Computed values

According to r²SCAN+D3(BJ), LiSbO2 (space group #11) has a directionally averaged hole effective mass (harmonic mean) of 1.018 m_e.
According to DFT (LDA), CsRbKBi (space group #216) (remark: doubtful) has a directionally averaged hole effective mass (harmonic mean) of 0.641 m_e.
According to DFT (PBEsol), TlHgSbBr6 (space group #149) has a directionally averaged hole effective mass (harmonic mean) of 3.026 m_e, a shear modulus (VRH average) of 4.50 GPa, a modulus of elasticity (Hill average) of 12.33 GPa, a second-order elastic constant C11 of 27.63 GPa and a second-order elastic constant C12 of 16.84 GPa.
According to MVS, Li3InAl2S6 (space group #82) (remark: doubtful) has a directionally averaged hole effective mass (harmonic mean) of 0.869 m_e.
At the HISS level, CuAgCdGeTe4 (space group #82) shows a directionally averaged hole effective mass (harmonic mean) of 0.207 m_e.
According to DFT (LDA), WMoSe2S2 (space group #1) has a directionally averaged hole effective mass (harmonic mean) of 0.845 m_e.
At the hybrid DFT (HSE06) level, KGaPH (space group P3m1) (remark: doubtful) shows a directionally averaged hole effective mass (harmonic mean) of 0.280 m_e.
According to vdW-DF, Au2CdSiSe4 (space group #31) (remark: doubtful) has a directionally averaged hole effective mass (harmonic mean) of 0.680 m_e.
According to BEEF-vdW, Ca3SnSe4 (space group Pm-3m) has a directionally averaged hole effective mass (harmonic mean) of 0.054 m_e, a shear modulus (VRH average) of 28.23 GPa, a modulus of elasticity (Hill average) of 69.82 GPa, a max. Γ phonon freq. (computed cell) of 166.7 cm-1, a ν_VRH of 0.236 and a vL (polycrystal) of 4.437 km s⁻¹.
At the DFT (r2SCAN) level, TlCdInBr6 (space group #149) shows a directionally averaged hole effective mass (harmonic mean) of 0.760 m_e.
At the MS-B86bl level, Ba5Sb2OSe (space group #123) shows a directionally averaged hole effective mass (harmonic mean) of 0.285 m_e and a median of the energy distribution of optical transitions of 3.735 eV.
According to optB86b-vdW, Mg2LaNbO6 (space group #146) has a directionally averaged hole effective mass (harmonic mean) of 1.705 m_e.
At the r²SCAN+D3(BJ) level, C7H8N4S (space group #4) (at 2 GPa) shows a directionally averaged hole effective mass (harmonic mean) of 2.201 m_e.
According to DFT (r2SCAN), Sr2CaMgCd2Sb2As2 (space group #8) has a directionally averaged hole effective mass (harmonic mean) of 0.199 m_e.
According to rVV10, C5H4N2O3Te2 (space group P-1) (remark: doubtful: the cell isn't fully relaxed) has a directionally averaged hole effective mass (harmonic mean) of 1.699 m_e.
At the r²SCAN+rVV10 level, K2GaAlO4 (space group #10) (remark: doubtful) shows a directionally averaged hole effective mass (harmonic mean) of 1.402 m_e.
According to revTPSS, SrVSbO6 (space group #2) (P-1 ordering, 67% unlike pairs) (remark: doubtful) has a directionally averaged hole effective mass (harmonic mean) of 2.250 m_e.
According to mBJ, YBiIn2O6 (space group #164) (superlattice period 1 + 1) has a directionally averaged hole effective mass (harmonic mean) of 2.173 m_e.
At the BEEF-vdW level, AgAlSnTe4 (space group #82) shows a directionally averaged hole effective mass (harmonic mean) of 0.230 m_e.
According to DFT (PBEsol), Ba3NF3 (space group #221) has a directionally averaged hole effective mass (harmonic mean) of 0.427 m_e, a shear modulus (VRH average) of 28.05 GPa, a modulus of elasticity (Hill average) of 71.69 GPa, a second-order elastic constant C11 of 110.9 GPa and a second-order elastic constant C12 of 25.26 GPa.
At the DFT (LDA) level, Ag2ZrF6 (space group #162) (remark: doubtful) shows a directionally averaged hole effective mass (harmonic mean) of 8.444 m_e.
At the DFT (PBEsol) level, Y2In2Se3S3 (space group #1) (remark: doubtful) shows a directionally averaged hole effective mass (harmonic mean) of 0.946 m_e.
At the DFT (PBEsol) level, Zn2SnSiSb2P2 (space group #1) shows a directionally averaged hole effective mass (harmonic mean) of 0.152 m_e, a shear modulus (VRH average) of 35.28 GPa, a modulus of elasticity (Hill average) of 89.49 GPa, a max. Γ phonon freq. (computed cell) of 436.8 cm-1, a mixing enthalpy with respect to I-4 Zn2SnSiP4 and I-4 Zn2SnSiSb4 of 25.39 meV atom⁻¹ and a ν_VRH of 0.268.
At the DFT (r2SCAN) level, Mg3ZnPb2S4Se2 (space group #1) (+1.5% biaxial strain parallel to (001), zero out-of-plane strain) shows a directionally averaged hole effective mass (harmonic mean) of 1.431 m_e, an energy relative to the unstrained structure of 3.673 meV atom⁻¹ and an avg. in-plane stress (+ = tension) of 1.518 GPa.
According to r²SCAN+D4, Mg2AsN3 (space group #36) has a directionally averaged hole effective mass (harmonic mean) of 1.315 m_e.
At the DFT (r2SCAN) level, Ca8SeSTe6 (space group Pmm2) shows a directionally averaged hole effective mass (harmonic mean) of 0.405 m_e and a max. Γ phonon freq. (computed cell) of 245.2 cm-1.
At the DFT (r2SCAN) level, C6H12Te2 (space group #2) (fixed C6H12Se2 cell) (remark: doubtful) shows a directionally averaged hole effective mass (harmonic mean) of 2.960 m_e.
At the rSCAN level, MgLiCuGeSTe3 (space group #1) shows a directionally averaged hole effective mass (harmonic mean) of 0.466 m_e.
According to rVV10, Cu2SnCl6 (space group #146) has a directionally averaged hole effective mass (harmonic mean) of 3.235 m_e, a shear modulus (VRH average) of 8.49 GPa, a modulus of elasticity (Hill average) of 22.43 GPa, a second-order elastic constant C11 of 43.73 GPa and a second-order elastic constant C12 of 20.43 GPa.
At the optB86b-vdW level, hexagonal close-packed Ar (remark: doubtful) shows a directionally averaged hole effective mass (harmonic mean) of 3.684 m_e.
According to OFR2, CaLiBi (space group P4/nmm) has a directionally averaged hole effective mass (harmonic mean) of 0.205 m_e.
At the AM05+U level, Sn4Zn2S3Se3 (space group #156) shows a directionally averaged hole effective mass (harmonic mean) of 0.396 m_e.